Compound, Symmetry, Case, Theory, Difference in optical absorption threshold between polarizations [eV], α at λ = 589 nm [per μm], Maximum theoretical power conversion efficiency (PCE) of a solar absorber layer 500 nm thick [%], High-frequency dielectric constant ε∞ in the independent-particle approximation
LuZn3As3, "P63/mmc, #194", "gap: HSE06, wavelength: 589, thickness: 500", r2SCAN with independent particles and HSE06's gap, 0.06, 6.21, 9.5, 12.16